Calculated properties

## Tb-In-Sn compound Tb₂In₃Sn₃ (Pmmm)
r²SCAN+rVV10 results
unit cell volume (8 atoms): 198.3 Å³